Computed values

Ag₅Au₃S₄ (space group P1)
functional: DFT (r2SCAN)
unit cell volume (Z = 1): 271.8 Å³

LuCo₃B₂ (space group P6/mmm)
functional: DFT (r2SCAN)
unit cell volume (Z = 1): 62.64 Å³

Xe (xenon) (space group Im3̄m)
functional: DFT-LDA
unit cell volume: 101.8 Å³
number of atoms in the cell: 2

HfSi (hafnium monosilicide) (space group Cmmm)
functional: DFT (PBEsol)
unit cell volume (4 atoms): 68.24 Å³

Na₆Si₃OS₈ (space group P2₁/c)
functional: vdW-DF-cx
unit cell volume: 1576 Å³
number of formula units Z: 4
volume per atom: 21.89 Å³

BaSm₂ZnSe₅ (space group I4/mcm)
functional: r2SCAN+rVV10
unit cell volume (36 atoms): 922.0 Å³

GeSi4C5 (space group I-4)
functional: DFT (r2SCAN)
unit cell volume: 212.6 Å³
number of atoms in the cell: 20
volume per atom: 10.63 Å³

AgZn2AlS4 (space group I-42m)
functional: r2SCAN-L
unit cell volume: 327.1 Å³
number of atoms in the cell: 16
volume per atom: 20.45 Å³

cubic lead(II) zirconate
functional: DFT (PBE)
unit cell volume: 73.37 Å³
number of atoms in the cell: 5

IrWO₅ (space group Amm2)
functional: DFT (PBE)
unit cell volume: 187.7 Å³
number of atoms in the cell: 14

Hf3ZrP4 (space group P3m1)
functional: DFT (r2SCAN)
unit cell volume: 144.7 Å³
number of formula units Z: 1
volume per atom: 18.09 Å³

Ti₃TaN (space group Pm3̄m)
functional: HISS+SOC
unit cell volume (Z = 1): 71.20 Å³